Calculations on Y2MnS4 (Fd-3m) with LDA yield a volume of the conventional unit cell of 1258 Å³ and a number of formula units Z of 8. With PBEsol, we obtain for PbCd4S3Se2 (Imm2) a volume of the conventional unit cell (20 atoms) of 556.7 Å³ and a volume per atom of 27.84 Å³. With PBEsol, we obtain for Mo6PtAl (P-4m2) a volume of the conventional unit cell of 241.6 Å³ and a number of formula units Z of 2. With PBE, we obtain for cubic perovskite yttrium monoaluminate (Pm-3m) a volume of the conventional unit cell (5 atoms) of 51.19 Å³. With r2SCAN, we obtain for Li3GdSb2 (P-3m1) a volume of the conventional unit cell of 129.8 Å³, a number of atoms in the cell of 6 and a volume per atom of 21.63 Å³. Calculations on Li2Ba2PAs (P-6m2) with MACE-MPA-0 (machine-learned potential) yield a volume of the conventional unit cell of 157.8 Å³, a number of atoms in the cell of 6 and a volume per atom of 26.31 Å³. Calculations on InAlSb2 (P-4m2) with r2SCAN+rVV10 yield a volume of the conventional unit cell of 127.5 Å³, a number of formula units Z of 1 and a volume per atom of 31.88 Å³. With PET-OMat-S (machine-learned potential), we obtain for Au2AlGaO4 (R-3m) a volume of the conventional unit cell (hexagonal axes, 24 atoms) of 287.6 Å³ and a volume per atom of 11.98 Å³. With r2SCAN, we obtain for Ti6Mn6Fe3Ga2Si (P-3m1) a volume of the conventional unit cell of 249.7 Å³, a number of formula units Z of 1 and a volume per atom of 13.87 Å³. Calculations on MgSn2I6 (C2/m) with LDA yield a volume of the conventional unit cell of 636.6 Å³ and a number of atoms in the cell of 18. Calculations on RhPS (R3) with r2SCAN+rVV10 yield a volume of the conventional unit cell (hexagonal axes) of 541.4 Å³ and a number of atoms in the cell of 36. With SOGGA, we obtain for KLi2CuO2 (I4/mmm) a volume of the conventional unit cell (Z = 2) of 152.0 Å³. Calculations on TlInCl3 (R3) with PET-OMAD-S (machine-learned potential) yield a volume of the conventional unit cell (hexagonal axes) of 931.0 Å³, a number of atoms in the cell of 30 and a volume per atom of 31.03 Å³. With HSE06, we obtain for strontium nitride fluoride (Fd-3m) a volume of the conventional unit cell (64 atoms) of 1217 Å³. With r2SCAN+rVV10, we obtain for LiTe2O4Cl (P4/mmm) a volume of the conventional unit cell (Z = 1) of 111.8 Å³. Calculations on CaPdAlSi2 (I-4m2) with PBEsol yield a volume of the conventional unit cell (10 atoms) of 172.1 Å³ and a volume per atom of 17.21 Å³. With PBEsol, we obtain for KO3Cl (Pnma) a volume of the conventional unit cell of 345.2 Å³ and a number of formula units Z of 4. With HSE06, we obtain for L12 FePd3 a volume of the conventional unit cell (Z = 1) of 57.92 Å³. With r2SCAN+rVV10, we obtain for Zn3GeP2Se2 (Pm) a volume of the conventional unit cell (Z = 1) of 168.7 Å³. With PBE, we obtain for ordered Ge0.2Si0.8C (Cm) a volume of the conventional unit cell (20 atoms) of 217.6 Å³. With r2SCAN, we obtain for CaY4Ge3O13 (P63) a volume of the conventional unit cell (42 atoms) of 547.7 Å³ and a volume per atom of 13.04 Å³. Calculations on ZrTiNi2Au2Al2 (P3m1) with LDA yield a volume of the conventional unit cell (8 atoms) of 121.4 Å³. With HSE06, we obtain for bismuth oxytelluride (I4/mmm) a volume of the conventional unit cell of 200.6 Å³ and a number of atoms in the cell of 10. With optB88-vdW, we obtain for Rh3Pb2S2 (R-3m) a volume of the conventional unit cell (hexagonal axes) of 406.8 Å³ and a number of formula units Z of 3. With r2SCAN, we obtain for NaCdF3 (R3c) a volume of the conventional unit cell (hexagonal axes, 30 atoms) of 426.0 Å³. With r2SCAN+rVV10, we obtain for UH4I5 (I4) a volume of the conventional unit cell (20 atoms) of 703.6 Å³ and a volume per atom of 35.18 Å³. Calculations on TlBa2O3F (P4/nmm) with r2SCAN yield a volume of the conventional unit cell of 257.7 Å³ and a number of atoms in the cell of 14. With r2SCAN, we obtain for CsAu (Fm-3m) a volume of the conventional unit cell of 384.8 Å³, a number of atoms in the cell of 8 and a volume per atom of 48.10 Å³. With PBE, we obtain for Ag2NiSn (Pm) a volume of the conventional unit cell (Z = 2) of 140.0 Å³. With LDA, we obtain for ZnIn2SnAs4 (I-42m) a volume of the conventional unit cell (Z = 2) of 410.9 Å³ and a volume per atom of 25.68 Å³. With SOGGA, we obtain for Ti4N3 (R-3m) a volume of the conventional unit cell (hexagonal axes) of 218.5 Å³ and a number of formula units Z of 3. With r2SCAN, we obtain for Cd4ZnS5 (I-4m2) a volume of the conventional unit cell of 483.5 Å³ and a number of atoms in the cell of 20.